| Compound | Symmetry | Theory | Bulk modulus [GPa] |
|---|---|---|---|
| Ga3 Ge1 Sr1 | I4mm | DFT-r2SCAN | 57 |